DFT results

Crystal	Symmetry	System	Method	Remark	Result	experimental value
wurtzite cadmium telluride	P6$_{3}$mc, no. 186	+3% biaxial strain parallel to (11$\bar{2}$0), zero out-of-plane strain	DFT-r2SCAN	-	lowest optical phonon at the zone centre (negative if imaginary) 32.40 cm⁻¹	-
Sn2Te2SeS	Pm	-	DFT-PBEsol	-	lowest optical phonon at the zone centre (negative if imaginary) 43.04 cm⁻¹; electron-phonon coupling constant λ 0.820; electrons' mean free path at 300 K 3.108 nm	-
WMo$_{4}$	R$\bar{3}$m, no. 166	-	DFT-r2SCAN	-	lowest optical phonon at the zone centre (negative if imaginary) 178.4 cm⁻¹	-
Rh$_{4}$Au$_{2}$Ni$_{5}$	P$\bar{1}$, no. 2	-	DFT-PBEsol	-	lowest optical phonon at the zone centre (negative if imaginary) 83.41 cm⁻¹	-
Nb2Rh2AlSb	I-42d	-	PET-OMAD-S (machine-learned potential)	-	lowest optical phonon at the zone centre (negative if imaginary) 119.3 cm⁻¹	-
Sc$_{7}$AlN$_{8}$	I4/mmm, no. 139	-	DFT-r2SCAN	-	lowest optical phonon at the zone centre (negative if imaginary) -125.3 cm⁻¹	-
tetragonal zircon bismuth vanadate	-	+1.6% biaxial strain parallel to (001), zero out-of-plane strain	DFT-r2SCAN	-	lowest optical phonon at the zone centre (negative if imaginary) 15.99 cm⁻¹; mean electronic relative permittivity 5.227; long-wavelength refractive index (mean over directions) 2.286; birefringence (extraordinary less ordinary index) 0.332	unstrained BiVO4 (phase not stated): refractive index 2.45 (at 670 nm, mean index)
TaNi2Al	Fm-3m	+1% biaxial strain in the (001) plane, other dimensions held	PET-MAD-S 1.6 (machine-learned potential)	-	lowest optical phonon at the zone centre (negative if imaginary) 111.3 cm⁻¹	-
Li$_{3}$YSc$_{2}$S$_{3}$Te$_{3}$	P31m, no. 157	+1.6% (10$\bar{1}$0) biaxial strain	DFT-PBEsol	-	lowest optical phonon at the zone centre (negative if imaginary) 60.82 cm⁻¹	-
MgAg$_{2}$HfSe$_{4}$	I$\bar{4}$, no. 82	-	PET-OMat-S (machine-learned potential)	-	lowest optical phonon at the zone centre (negative if imaginary) 26.96 cm⁻¹	-
Mg$_{4}$CdZnO$_{6}$	P2/m, no. 10	-	DFT-r2SCAN	-	lowest optical phonon at the zone centre (negative if imaginary) 113.8 cm⁻¹; mean lattice thermal conductivity at 300 K 5.324 W/(m K); mean lattice thermal conductivity at 300 K with a single isotope of each element 5.406 W/(m K)	-
CoSnCl$_{5}$F	P1, no. 1	-	DFT-PBEsol	-	lowest optical phonon at the zone centre (negative if imaginary) 78.76 cm⁻¹	-
AgV$_{2}$Ga$_{4}$	I4/mmm, no. 139	-	PET-OMAD-S (machine-learned potential)	-	lowest optical phonon at the zone centre (negative if imaginary) -43.00 cm⁻¹	-
ZrTaN$_{2}$	Pmma, no. 51	-	DFT-PBEsol	-	lowest optical phonon at the zone centre (negative if imaginary) 108.0 cm⁻¹	-
In2Ga3P3Bi2	R3m	on the lattice of In2Ga3As3Bi2	DFT-PBEsol	-	lowest optical phonon at the zone centre (negative if imaginary) 23.55 cm⁻¹	-
CaRu$_{2}$SiP	I4mm, no. 107	-	PET-OMat-S (machine-learned potential)	-	lowest optical phonon at the zone centre (negative if imaginary) 161.4 cm⁻¹	-
Rb$_{2}$CsTeH	P4/mmm, no. 123	-	PET-OMat-S (machine-learned potential)	-	lowest optical phonon at the zone centre (negative if imaginary) 25.31 cm⁻¹	-
rubidium sodium rhodium fluoride (Rb2NaRhF6)	Fm-3m, no. 225	-	optB88-vdW	-	lowest optical phonon at the zone centre (negative if imaginary) 37.02 cm⁻¹	-
Ga$_{5}$AlP$_{2}$As$_{4}$	R3, no. 146	uniaxially strained by +1.2% along [1$\bar{1}$00]	DFT-HSE06	-	lowest optical phonon at the zone centre (negative if imaginary) 68.57 cm⁻¹	-
La$_{2}$SrIn	P4/mmm, no. 123	-	HISS+SOC	-	lowest optical phonon at the zone centre (negative if imaginary) 41.04 cm⁻¹	-
ordered PbS0.2Se0.2Te0.6	#160	-	DFT (LDA)	-	lowest optical phonon at the zone centre (negative if imaginary) 22.07 cm⁻¹	-
Hf$_{2}$WN$_{3}$	I4/mmm, no. 139	-	DFT-PBEsol	-	lowest optical phonon at the zone centre (negative if imaginary) 77.37 cm⁻¹	-
YScIn$_{2}$N$_{4}$	P4/mmm, no. 123	+3.6% biaxial strain parallel to (001), zero out-of-plane strain	DFT-r2SCAN	doubtful	lowest optical phonon at the zone centre (negative if imaginary) -175.5 cm⁻¹	-
Sc$_{4}$Ru$_{3}$In	P4/mmm, no. 123	-	DFT-PBEsol	-	lowest optical phonon at the zone centre (negative if imaginary) 102.8 cm⁻¹; resistivity from phonons at 300 K (in the basal plane) 15.45 μΩ cm; resistivity from phonons at 300 K (along c) 10.82 μΩ cm; electron-phonon coupling constant λ 0.229; electrons' mean free path at 300 K 11.07 nm	-